Calculated properties

When Sr2ZnTaO6 (C2/m) is calculated with r2SCAN, the sizes of spin moments (with spin-orbit coupling, O) is 0.14 μB and the net spin moment (with spin-orbit coupling) is 0.96 μB per formula unit.
When TaNi₄B₂ (No. 65) is calculated with r2SCAN, the sizes of spin moments (with spin-orbit coupling, Ni) is 0.24 μB and the net spin moment (with spin-orbit coupling) is 0.98 μB per formula unit.
We ran r2SCAN+rVV10 on C₁₂H₁₃NO₃RuSi (No. 2) and found that its volume is 10.8 Å³/atom.
When the point defect Ti_Mn in MnB (No. 141) (substituted fraction x = 1/16) is calculated with PET-OMat-S (machine-learned potential), the substitution energy is -0.58 eV.